Simulation summary

silver tin fluoride Ag3SnF7 in Cm, monoclinic by r2SCAN meta-GGA => energy above hull 30 meV/atom, cohesive energy 3.51 eV/atom, density 6.08 g/cm³, formation energy with spin-orbit coupling -1.867 eV/atom
barium magnesium fluoride BaMg2F7 in Cmmm, orthorhombic by r2SCAN meta-GGA => energy above hull 97 meV/atom, cohesive energy 4.64 eV/atom, density 4.08 g/cm³